## tetragonal La₂Au₄Ga₃Sn in P4̄m2
r²SCAN results
colour CIELAB (L*): 80
colour CIELAB (a*): -1
colour CIELAB (b*): 8
colour CIELAB (C*): 8

## tetragonal Sr₃LaMg₄ in P4/mmm
r²SCAN results
unscreened plasma energy of free electrons: 3.15 eV
least unscreened plasma energy over polarisations: 2.35 eV
lowest plasmon: 9.53 eV
plasmonic quality −ε1/ε2 at 633 nm: 0.40
sunlight absorbed by an opaque piece: 38 %
daylight through a 10 nm film: 37 %

## monoclinic ZrTa₂NbSi₂ in Cm
r²SCAN results
volume: 16.8 Å³/atom

## hexagonal ScMgSn in P6₃/mmc
r²SCAN results
quadrupole coupling size (Mg): 5.87 MHz
highest NQR line (Mg): 1.76 MHz
field gradient Vzz (Sn): 2.85 ×10²¹ V/m²
field gradient's asymmetry (Sn): 0.00

## orthorhombic Li₂In in Cmcm
r²SCAN results
root mean square Fermi speed: 0.91 ×10⁶ m/s
coupling weighted logarithmic mean phonon energy: 14 meV
coupling weighted root mean square phonon energy: 22 meV
lambda times mean square phonon energy: 190 meV²
phonon energy below which half of lambda lies: 13 meV
highest phonon energy: 45 meV

## NiFe2O4 in P4122
r2SCANh results
magnetic moment: 0.29 μB/atom
expt.: NiFe2O4 (inverse spinel, Fd-3m): saturation moment per atom 0.329 μB (0 K)

## monoclinic ordered Hf₀.₅Ti₀.₅Au₃ in C2/m
r²SCAN results
nearest neighbours (Au–Au): 2.85 Å
nearest neighbours (Ti–Au): 2.85 Å
nearest neighbours (Hf–Au): 2.89 Å

## ScCu4Ga in F-43m
HSE12s results
remark: without LO-TO splitting
highest zone-center phonon: 319 cm-1

## tetragonal Rb₂K₂OI₂ in I4/mmm, O vacancy (V_O)
r2SCAN+rVV10 with HSE06 band edges results
remark: further charges may be stable
transition level above valence band (+2/+1): 0.45 eV
transition level below conduction band (+2/+1): 1.99 eV
transition level above valence band (+1/0): 2.15 eV
transition level below conduction band (+1/0): 0.29 eV

## tetragonal CrCo₂GaC in P4/mmm
r2SCAN with spin–orbit coupling results
spin magnetisation: 0.79 T

## (0 1 1)-oriented monoclinic C₈H₈Cu₂N₈ surface in P2₁/c, Cu (out of Cu₂C₂N) termination above C, N, N₂H, H, CuC₂N (out of Cu₂C₂N) and N
r2SCAN+rVV10 results
empty surface states below conduction bottom: 0.12 eV
tensile surface stress averaged over directions: 0.1 N/m

## orthorhombic Gd₂HfO₅ in Cmcm, evaluated at temperature T = 600 K
r²SCAN results
lattice thermal conductivity within one 100 nm grain (a): 3.8 W/(m K)
lattice thermal conductivity within one 100 nm grain (b): 2.4 W/(m K)
lattice thermal conductivity within one 100 nm grain (c): 3.9 W/(m K)

## GeSi3 in Pmma, +1% uniaxial strain along [100]
Tersoff (force field) results
volume: 20.7 Å³/atom

## rhombohedral PdIrTe₆ in R3̄
r2SCAN+rVV10 results
interband ε2 (0.5 eV): 52
interband ε2 (0.75 eV): 52
interband ε2 (1 eV): 50
interband ε2 (1.25 eV): 44
interband ε2 (1.5 eV): 38
interband ε2 (2 eV): 28

## (1 1 0)-oriented monoclinic Gd₂Ge₂O₇ surface in C2/m, 5.5 Å slab
r²SCAN results
remark: doubtful: it includes the strain energy of another functional's geometry
surface energy: 1.09 J/m2

## rhombohedral Co₃MnO₈ in R3̄m
r2SCAN+U+rVV10 results
highest phonon frequency: 706 cm-1
highest longitudinal phonon frequency at gamma: 706 cm-1
mean phonon frequency: 450 cm-1
Debye temperature of the mean phonon frequency: 863 K
widest phonon gap: 0 cm-1
zero point energy: 83.7 meV/atom

## SrZnTeO5 in C2/c, electrons
r2SCAN with spin–orbit coupling results
Seebeck coefficient at 300 K (doping 1e+18 per cm³): -364 μV/K
Seebeck coefficient at 300 K (doping 1e+19 per cm³): -178 μV/K
Seebeck coefficient at 300 K (doping 1e+20 per cm³): -52 μV/K

## trigonal CrTiTaO₆ in P3̄1c
r2SCAN+U results
largest spin moment within a sphere: 2.49 μB
mean spin splitting in the top 1 eV of filled states: 0.007 eV
mean spin splitting in the bottom 1 eV of empty states: 0.015 eV
best other order less best altermagnet: 1.6 meV per magnetic atom

## Cs3Pb2I3Br4 in Immm
r2SCAN shifted to the HSE06 gap with spin–orbit coupling results
calculated onset above band gap: 0.00 eV
onset of direct absorption at 10 per μm: 2.50 eV
direct absorption at 589 nm: 5.2 per μm
efficiency of an ideal solar cell 0.5 μm thick by direct absorption: 30.3 %

## tetragonal Sn₄S₅ in I4/m
PET-OMAD-S (machine-learned potential) results
bulk modulus: 52 GPa

## triclinic NbSbF₁₀ in P1̄
HSE results
calculated least direct gap: 6.97 eV

## rhombohedral KBe₂ScCl₈ in R3̄
r2SCAN+rVV10 results
hole mass (in the ab plane): 3.5 m_e

## orthorhombic Ca₂GeO₄ in Pnma
HSE results
calculated least direct gap: 5.57 eV

## trigonal NbMn₈Ru₃ in P3m1
PBEsol+DMFT results
largest lasting moment of a d shell in the paramagnet: 0.488 μB
largest instantaneous moment of a d shell: 2.094 μB
mass enhancement of the quasiparticles: 1.462